[r²SCAN] indium tribromide [Fddd]: E_f = -1.02 eV/atom [measured: InBr3 (C2/m): formation enthalpy -428.9 kJ/mol (298 K)]
[r²SCAN+rVV10] Cl8K2Pb [C2/m]: E_f = -1.28 eV/atom
[r²SCAN] LaMgScY [F-43m]: E_f = 0.02 eV/atom
[r²SCAN] AlGa2Ni4Y [R-3m]: E_f = -0.51 eV/atom
[MS-B86bl] As3Pd4Ru4Sb [P-43m]: E_f = -0.18 eV/atom
[r²SCAN] ordered Na0.8Li0.2F [Immm]: E_f = -2.96 eV/atom
[r²SCAN] B4CrNb2Zn [Pmmm]: E_f = -0.45 eV/atom
[r²SCAN+rVV10] Br8CsGe2Np [R-3]: E_f = -1.23 eV/atom
[r²SCAN+rVV10] Ba2HfMnTe5 [Cmc2_1]: E_f = -1.37 eV/atom
[r²SCAN] Mo5PdTaTi [Immm]: E_f = 0.01 eV/atom
[PBEsol] C3Fe3Hf2Ru6Ti [C2/m]: E_f = -0.34 eV/atom
[PBE] CDyFe11Ti [Imm2]: E_f = -0.10 eV/atom
[r²SCAN+U+rVV10] V2MoO7 [P21]: E_f = -2.22 eV/atom
[BLYP] AlMgRh [P-62m]: E_f = -0.75 eV/atom
[r²SCAN] CuBC4N4 [F-43m]: E_f = 0.23 eV/atom
[BEEF-vdW] AgLaSb [P6_3/mmc]: E_f = -0.77 eV/atom
[r²SCAN+rVV10] Ba2OSe3Zr [Immm]: E_f = -2.46 eV/atom
[r²SCAN+rVV10] AsBrHg2 [Pmma]: E_f = -0.24 eV/atom
[PBEsol] Cd2SnTe3 [Pmn2_1]: E_f = -0.25 eV/atom
[r²SCAN] CuPd2Sc [I4/mmm]: E_f = -0.70 eV/atom
[r²SCAN] Ba2O5Y2 [C2/m]: E_f = -3.35 eV/atom
[LDA] Ti5Rh4Al [P4/mmm] (remark: doubtful: it includes the strain energy of another functional's geometry): E_f = -0.65 eV/atom
[r²SCAN] NpO8PuY2 [Pmmm]: E_f = -3.55 eV/atom
[r²SCAN+rVV10] C8H6ClNO [P2_1/c]: E_f = -0.18 eV/atom
[PET-OMat-S+D3(BJ) (machine-learned potential)] Sc2CrH6 [Fm-3m]: E_f = -0.58 eV/atom
[r²SCAN] MnNi5Se [P4/mmm]: E_f = -0.12 eV/atom
[r²SCAN] Ca10F2O24S3Si3 [P-6]: E_f = -2.98 eV/atom
[r²SCAN+rVV10] Ag3Cl5Rb2 [C2/m]: E_f = -1.32 eV/atom
[r²SCAN] Cs2F7KSn2 [C2/m]: E_f = -2.66 eV/atom
[PET-MAD-S 1.6 (machine-learned potential)] AsCa2F [Pmmn]: E_f = -2.42 eV/atom
[PBEsol] Mg2PdZr [P4/mmm]: E_f = -0.28 eV/atom
[r²SCAN] Ca3Ga2GeSi [Imm2]: E_f = -0.66 eV/atom